First-principles data

Crystal, Space group, Functional, Result
Pb4Sn4Te5Se3, "Cm, No. 8", rev-vdW-DF2, cell volume V 1003 Å³; number of formula units Z 2
TaCoGa2, Cmcm, r2SCAN meta-GGA, cell volume V (16 atoms) 224.2 Å³; volume per atom 14.01 Å³
Bi7O6S2F5, Cm, r2SCAN+rVV10, unit-cell volume (Z = 2) 652.0 Å³
Suzuki phase Li6MgF8, -, r2SCAN meta-GGA, volume of the unit cell 536.4 Å³; number of formula units Z 4; volume per atom 8.940 Å³
Ta2RuN3 (tantalum ruthenium nitride), "P-6, No. 174", GGA-PBEsol, cell volume V 66.38 Å³; number of atoms in the cell 6
NbPtS3Se, P3m1, r2SCAN+D3(BJ), unit cell volume (6 atoms) 116.9 Å³
ordered ZrW0.5Mo0.5S4, "Pmm2, No. 25", rev-vdW-DF2, cell volume 237.6 Å³; number of atoms in the cell 12; volume per atom 19.80 Å³
intermetallic Au2In, "P63/mmc, No. 194", GGA-PBE, conventional cell volume 118.2 Å³; number of atoms in the cell 6
TiNb2CN2, "P-3m1, No. 164", MACE-MPA-0 (machine-learned potential), unit cell volume (6 atoms) 63.61 Å³
C7H4Cl2O, "P21, No. 4", HSE06+D3, unit cell volume (28 atoms) 360.0 Å³
barium antimonate, "P-31m, No. 162", MACE-MPA-0 (machine-learned potential), unit-cell volume (Z = 1) 148.0 Å³; volume per atom 16.44 Å³
Th2OsPt3Si4 (thorium osmium platinum silicide), "P-4m2, No. 115", r2SCAN meta-GGA, unit cell volume (10 atoms) 176.4 Å³
intermetallic PtNiAl2, "Pm-3m, No. 221", GGA-PBEsol, cell volume V 208.8 Å³; number of formula units Z 4
dihafnium selenide, "P63/mmc, No. 194", r2SCAN+rVV10, unit cell volume (Z = 2) 123.9 Å³
RbCdSb (rubidium cadmium antimonide), "Pnma, No. 62", HSEsol, unit cell volume (12 atoms) 367.3 Å³
Ba2CdBr6 (barium cadmium bromide), "P-31m, No. 162", rev-vdW-DF2, cell volume V 342.0 Å³; number of atoms in the cell 9